Simulation summary

Q: What does r²SCAN-L give for Cu2GeS2Te (space group Imm2)?
A: The conventional cell volume (12 atoms) is 252.8 Å³.

Task: estimate the PBEsol+D3 result for K2CN2 (space group I4/mmm).
Answer: unit-cell volume (10 atoms) 231.2 Å³

Task: estimate the r2SCAN result for SrBi3 (space group I4/mmm).
Answer: cell volume 521.3 Å³ and number of atoms in the cell 16

Task: estimate the r²SCAN+D4 result for MgZnCd2Te4 (space group Pm).
Answer: unit-cell volume 261.8 Å³ and number of atoms in the cell 8

Task: estimate the HSE06 result for Na2LaYS4 (space group I-4m2).
Answer: cell volume V (16 atoms) 382.4 Å³ and volume per atom 23.90 Å³

Q: What does PBEsol give for Ni2GeSi (space group Pmc21)?
A: The volume of the unit cell is 99.61 Å³ and the number of formula units Z is 2.

Q: What does r2SCAN give for VW4Cr (space group P4/mmm)?
A: The unit-cell volume (Z = 1) is 88.26 Å³ and the volume per atom is 14.71 Å³.

Task: estimate the PBE result for ZrHfN2 (space group P4/mmm).
Answer: conventional cell volume 47.24 Å³ and number of formula units Z 1

Q: What does r²SCAN+rVV10 give for AgTaSb2S6 (space group Pmc21)?
A: The unit cell volume is 461.4 Å³ and the number of atoms in the cell is 20.

Q: What does MACE-MPA-0 (machine-learned potential) give for Ca2AuO2Br (space group R-3m)?
A: The unit cell volume (hexagonal axes, Z = 3) is 367.8 Å³ and the volume per atom is 20.43 Å³.

Task: estimate the MACE-MPA-0 (machine-learned potential) result for NbGeO4 (space group I-4).
Answer: cell volume V 264.1 Å³ and number of atoms in the cell 12

Q: What does r2SCAN give for CsZnCuSe2 (space group Cmme)?
A: The unit-cell volume is 553.5 Å³, the number of atoms in the cell is 20 and the volume per atom is 27.68 Å³.

Task: estimate the LDA result for SbSeCl (space group P63mc).
Answer: unit cell volume (6 atoms) 156.9 Å³ and volume per atom 26.15 Å³

Task: estimate the HSE06 result for Cd6Hg2Se5Te3 (space group P3m1).
Answer: unit-cell volume (16 atoms) 502.3 Å³

Task: estimate the r²SCAN+rVV10 result for Hf(HPO3)2 (space group P-3).
Answer: conventional cell volume 134.2 Å³ and number of atoms in the cell 11

Q: What does r²SCAN+rVV10 give for AgGa15Se40 (space group P1)?
A: The unit cell volume (Z = 1) is 1435 Å³ and the volume per atom is 25.63 Å³.

Q: What does optB86b-vdW give for La2PbI2 (space group P-3m1)?
A: The unit-cell volume (Z = 1) is 200.8 Å³.

Q: What does r²SCAN+U give for In7V8SbO28 (space group C2)?
A: The unit cell volume (Z = 2) is 1196 Å³ and the volume per atom is 13.59 Å³.

Q: What does PBE give for Pb3Si3N8 (space group Pm)?
A: The unit cell volume (14 atoms) is 200.1 Å³.

Task: estimate the AM05 result for chalcostibite CuSbS2.
Answer: unit cell volume (16 atoms) 322.1 Å³

Task: estimate the r²SCAN+rVV10 result for ThFe3Co2 (space group P6/mmm).
Answer: unit cell volume (6 atoms) 89.22 Å³

Q: What does MACE-MPA-0 (machine-learned potential) give for CaSrHf2O6 (space group Pmm2)?
A: The unit cell volume is 141.9 Å³, the number of formula units Z is 1 and the volume per atom is 14.19 Å³.

Task: estimate the SOGGA result for ZrTiGe2Te2 (space group P4mm).
Answer: cell volume V (6 atoms) 117.9 Å³

Q: What does r2SCAN give for Hf3O5 (space group P-1)?
A: The volume of the conventional unit cell (80 atoms) is 976.8 Å³ and the volume per atom is 12.21 Å³.

Task: estimate the PBE+D4 result for alpha-MgH2 (space group P42/mnm).
Answer: volume of the conventional unit cell 59.42 Å³ and number of atoms in the cell 6

Task: estimate the rev-vdW-DF2 result for Ac2Ga2Te (space group R-3m).
Answer: cell volume (hexagonal axes) 456.9 Å³, number of formula units Z 3 and volume per atom 30.46 Å³

Q: What does PBEsol give for AuCuIn (space group P63/mmc)?
A: The unit cell volume (6 atoms) is 99.14 Å³.

Task: estimate the r2SCAN result for In2Sb (space group C2/m).
Answer: unit-cell volume 332.4 Å³ and number of atoms in the cell 12

Q: What does PET-OMat-S (machine-learned potential) give for L12 CoNi3 (space group Pm-3m)?
A: The unit cell volume (4 atoms) is 43.15 Å³.

Task: estimate the r²SCAN+rVV10 result for LaGeBi (space group Cmcm).
Answer: conventional cell volume (Z = 4) 339.8 Å³ and volume per atom 28.32 Å³

Q: What does r2SCAN give for BaAg2Te2 (space group Pnma)?
A: The unit-cell volume (Z = 4) is 607.2 Å³.

Q: What does EAM (force field) give for Au4Ag (space group R-3m)?
A: The unit cell volume (hexagonal axes) is 253.7 Å³ and the number of atoms in the cell is 15.